Computed values

* Li4 Pt3 Si1 (R32): r2SCAN with spin–orbit coupling (remark: The undoped crystal's own electrons and holes change the coefficient by 10 μV/K or more up to 10²¹ per cm³ at 300 K, up to 10²¹ at 600 K and up to 10²¹ at 900 K, and the second set's often at heavier doping and lower temperature too. Those values hang on the overlap, and on giving electrons and holes the same relaxation time. HSE06 gives these bands no gap) undoped conductivity over relaxation time (300 K) 170 ×10¹⁸ per Ω m s, undoped conductivity over relaxation time (600 K) 170 ×10¹⁸ per Ω m s, undoped conductivity over relaxation time (900 K) 170 ×10¹⁸ per Ω m s
* La2 O4 Zn1 (Cmce): an optimally tuned hybrid (PBE-based) tuned share of exact exchange at short range 22.6 %, spread of the Wannier function that it's tuned on 1.46 Å²
* Na5AuSb2 (R-3m): r2SCAN+rVV10 electron mass (in the ab plane) 0.47 m_e, electron mass (along c) 0.59 m_e
* Cs3Ag2CdBr9 (P-3m1): r2SCAN+rVV10 volume 32 Å³/atom
* Bi2 O1 S2 (Ibam): r2SCAN+rVV10 mean Bader basin volume (Bi) 20.9 Å³, mean Bader basin volume (O) 12.5 Å³, mean Bader basin volume (S) 26.9 Å³
* Cd4Te2SeS (I-42m): r2SCAN meta-GGA powder d 33.6 pm/V, largest d with pump and harmonic polarised alike 45.9 pm/V, Miller ratio 0.164 pm/V
* C26H12Br4GaS14 (P2_1/m), biaxially strained by +0.8% in the (001) plane: rVV10 calculated band gap 0.0 eV
* F10 Hg4 Pb1 (I4/m): r2SCAN meta-GGA energy above hull 0.0 meV/atom, cohesive energy 2.71 eV/atom, density 9.00 g/cm³, formation energy with spin-orbit coupling -1.764 eV/atom
* Ga2TeS2 (Cc), S on Ga's site, site 4a at 0 0.07 0, in the growth that favours it most: r2SCAN+rVV10 with HSE06 band edges formation energy with Fermi level at valence band top (charge -3) 7.80 eV
* tetragonal thallium monoselenide (I4/mcm): r2SCAN and r2SCAN+rVV10 electronic permittivity 10.7, ionic permittivity 23.6, refractive index 3.27, birefringence 0.318, reflectance below the gap 0.283, electronic polarisability 10.3 Å³ per formula unit; vs observed: electronic permittivity = 12
* diamond-cubic germanium, Ga–vacancy pair (Va_{Ge}–Ga_{Ge}): r2SCAN meta-GGA lowest energy found relative to the nearest pair (charge -1, 4.01 Å apart) 0.35 eV, lowest energy found relative to the nearest pair (charge -1, 4.71 Å apart) 0.45 eV, lowest energy found relative to the nearest pair (charge -1, 5.68 Å apart) 0.42 eV
* Bi1 Ni2 O6 Sc1 (R3): r2SCAN+U (remark: without LO-TO splitting) top optical phonon 625 cm-1